DFT results

| crystal | space group | functional | unit cell volume (Z = 4) [Å³] |
|---|---|---|---|
| Al3AsP2 | C2/m | PET-OMAD-S (machine-learned potential) | 525.3 |